First-principles data

MgCu₂SiSe₃S (Cm), As at the Se position (As_Se) by the study of a defect (r2SCAN, against HSE06's band edges, with one trapped carrier's self-interaction removed) => defect formation energy (DFE) with EF at the center of the band gap, under defect-favoring growth conditions 0.80 eV
thulium sesquisulfide (P2₁/m), As at the S position (As_S) by the study of a defect (r2SCAN, against HSE06's band edges) => defect formation energy (DFE) with EF at the center of the band gap, under defect-favoring growth conditions 1.11 eV
Be₄Mg₃Te₇ (P2₁), Li at the Be position (Li_Be) by the study of a defect (r2SCAN, against HSE06's band edges, with one trapped carrier's self-interaction removed) => defect formation energy (DFE) with EF at the center of the band gap, under defect-favoring growth conditions -0.30 eV
Zn2TiO4 (P4322), interstitial O by the study of a defect (r2SCAN, against HSE06's band edges) => defect formation energy (DFE) with EF at the center of the band gap, under defect-favoring growth conditions 2.84 eV, interstitial E_f at EF = Eg/2 (elemental chemical potential) 1.74 eV
Bi₂BaO₆ (P3̄1m), interstitial Ag atom (Agᵢ) by the study of a defect (r2SCAN, against HSE06's band edges) => defect formation energy (DFE) with EF at the center of the band gap, under defect-favoring growth conditions -0.41 eV, interstitial E_f at EF = Eg/2 (elemental chemical potential) -0.61 eV
SnHgCu₂Te₄ (I4̄2m), interstitial Li atom (Liᵢ) by the study of a defect (r2SCAN, against HSE06's band edges) => defect formation energy (DFE) with EF at the center of the band gap, under defect-favoring growth conditions 0.49 eV, interstitial E_f at EF = Eg/2 (elemental chemical potential) -1.16 eV
InAl3P4 (P-43m), Ca on In's site by the study of a defect (r2SCAN, against HSE06's band edges, with one trapped carrier's self-interaction removed) => defect formation energy (DFE) with EF at the center of the band gap, under defect-favoring growth conditions 2.05 eV
indium(III) arsenide, Sn at the As position (Sn_As) by the study of a defect (r2SCAN+rVV10, against HSE06's band edges) => defect formation energy (DFE) with EF at the center of the band gap, under defect-favoring growth conditions 0.97 eV